Calculations on ThCr2Si2-type LaCo2Si2 with DFT-r2SCAN yield a mean Bader charge on lanthanum atoms of 1.52 e, a mean Bader charge on cobalt atoms of -0.53 e and a mean Bader charge on silicon atoms of -0.23 e.
Calculations on K2Li14Pb3O14 [Immm] with DFT-r2SCAN yield a mean Bader charge on potassium atoms of 0.85 e, a mean Bader charge on lithium atoms of 0.88 e, a mean Bader charge on lead atoms of 2.03 e and a mean Bader charge on oxygen atoms of -1.44 e.
With DFT-r2SCAN, we obtain for orthorhombic Sr3Pd2Al3 [Pnma] a mean Bader charge on strontium atoms of 1.29 e, a mean Bader charge on palladium atoms of -2.27 e and a mean Bader charge on aluminum atoms of 0.23 e.
With r2SCAN+rVV10, we obtain for monoclinic CsThTe2Br [P2_1/m] a mean Bader charge on cesium atoms of 0.81 e, a mean Bader charge on thorium atoms of 2.13 e, a mean Bader charge on tellurium atoms of -1.12 e and a mean Bader charge on bromine atoms of -0.70 e.
With DFT-r2SCAN, we obtain for tetragonal FeRh2 [I4_1/amd] a mean Bader charge on iron atoms of 0.68 e and a mean Bader charge on rhodium atoms of -0.34 e.
With DFT-r2SCAN, we obtain for tetragonal Mg4Cu3 [I4/mmm] a mean Bader charge on magnesium atoms of 1.24 e and a mean Bader charge on copper atoms of -1.66 e.
Calculations on hexagonal Ti6PdAs2 [P-62m] with DFT-r2SCAN yield a mean Bader charge on titanium atoms of 1.04 e, a mean Bader charge on palladium atoms of -2.38 e and a mean Bader charge on arsenic atoms of -1.93 e.
With DFT-r2SCAN, we obtain for CsCuO2 [Cmcm] a mean Bader charge on cesium atoms of 0.87 e, a mean Bader charge on copper atoms of 1.21 e and a mean Bader charge on oxygen atoms of -1.04 e.
With DFT-r2SCAN, we obtain for Y3IrPt2Zn3 [P-62m] a mean Bader charge on yttrium atoms of 1.74 e, a mean Bader charge on iridium atoms of -1.64 e, a mean Bader charge on platinum atoms of -1.86 e and a mean Bader charge on zinc atoms of 0.05 e.
Calculations on triclinic Tl2Mn2Br7 [P-1] with r2SCAN+U+rVV10 yield a mean Bader charge on thallium atoms of 0.80 e, a mean Bader charge on manganese atoms of 1.34 e and a mean Bader charge on bromine atoms of -0.61 e.
Calculations on tetragonal La2Rh3CuGa4 [P-4m2] with DFT-r2SCAN yield a mean Bader charge on lanthanum atoms of 1.59 e, a mean Bader charge on rhodium atoms of -1.10 e, a mean Bader charge on copper atoms of -0.32 e and a mean Bader charge on gallium atoms of 0.11 e.
Calculations on tetragonal Mg3MnPd4 [P4/mmm] with DFT-r2SCAN yield a mean Bader charge on magnesium atoms of 1.58 e, a mean Bader charge on manganese atoms of 0.75 e and a mean Bader charge on palladium atoms of -1.37 e.
With DFT-r2SCAN, we obtain for orthorhombic Ba2Rh2Cu [Immm] a mean Bader charge on barium atoms of 1.08 e, a mean Bader charge on rhodium atoms of -0.96 e and a mean Bader charge on copper atoms of -0.23 e.
With DFT-r2SCAN, we obtain for hexagonal CaLaAl [P6_3/mmc] a mean Bader charge on calcium atoms of 1.19 e, a mean Bader charge on lanthanum atoms of 0.93 e and a mean Bader charge on aluminum atoms of -2.12 e.
With DFT-r2SCAN, we obtain for rhombohedral Ca2Pt3As [R-3m] a mean Bader charge on calcium atoms of 1.39 e, a mean Bader charge on platinum atoms of -0.87 e and a mean Bader charge on arsenic atoms of -0.18 e.
With r2SCAN+rVV10, we obtain for orthorhombic SrPoS3 [Pna2_1] a mean Bader charge on strontium atoms of 1.57 e, a mean Bader charge on polonium atoms of 1.46 e and a mean Bader charge on sulfur atoms of -1.01 e.
Calculations on rhombohedral LaTc3O12 [R3c] with DFT-r2SCAN yield a mean Bader charge on lanthanum atoms of 2.28 e, a mean Bader charge on technetium atoms of 2.60 e and a mean Bader charge on oxygen atoms of -0.84 e.
Calculations on rhombohedral K4NdAc3S8 [R-3m] with r2SCAN+rVV10 yield a mean Bader charge on potassium atoms of 0.81 e, a mean Bader charge on neodymium atoms of 1.98 e, a mean Bader charge on actinium atoms of 2.06 e and a mean Bader charge on sulfur atoms of -1.42 e.
With DFT-r2SCAN, we obtain for Ho2CoGa8 [P4/mmm] a mean Bader charge on holmium atoms of 1.37 e, a mean Bader charge on cobalt atoms of -0.56 e and a mean Bader charge on gallium atoms of -0.27 e.
With DFT-r2SCAN, we obtain for tetragonal NbNiRh2 [P4/mmm] a mean Bader charge on niobium atoms of 1.45 e, a mean Bader charge on nickel atoms of -0.15 e and a mean Bader charge on rhodium atoms of -0.65 e.
With DFT-r2SCAN, we obtain for hexagonal V4AlGeC2 [P-6m2] a mean Bader charge on vanadium atoms of 1.16 e, a mean Bader charge on aluminum atoms of -0.29 e, a mean Bader charge on germanium atoms of -0.78 e and a mean Bader charge on carbon atoms of -1.78 e.
With r2SCAN+rVV10, we obtain for monoclinic C7H4Cl4FGaO [P2_1/m] a mean Bader charge on gallium atoms of 1.72 e, a mean Bader charge on hydrogen atoms of 0.12 e, a mean Bader charge on carbon atoms of 0.23 e, a mean Bader charge on oxygen atoms of -1.22 e, a mean Bader charge on chlorine atoms of -0.49 e and a mean Bader charge on fluorine atoms of -0.68 e.
With r2SCAN+rVV10, we obtain for hexagonal CsMo3Se3 [P6_3/m] a mean Bader charge on cesium atoms of 0.80 e, a mean Bader charge on molybdenum atoms of 0.65 e and a mean Bader charge on selenium atoms of -0.91 e.
With DFT-r2SCAN, we obtain for hexagonal NbIrZn [P-62m] a mean Bader charge on niobium atoms of 1.24 e, a mean Bader charge on iridium atoms of -1.36 e and a mean Bader charge on zinc atoms of 0.12 e.